{"compound": "LaVN3", "space_group": "P1, triclinic", "method": "DFT-r2SCAN", "remark": "signs depend on the cell's orientation", "purely electronic Pockels coefficient r33 [pm/V]": -2.67, "purely electronic Pockels coefficient r51 [pm/V]": -2.31, "purely electronic Pockels coefficient r11 [pm/V]": -0.45, "purely electronic Pockels coefficient r13 [pm/V]": -2.02, "purely electronic Pockels coefficient r22 [pm/V]": 0.04, "purely electronic Pockels coefficient r32 [pm/V]": -0.62}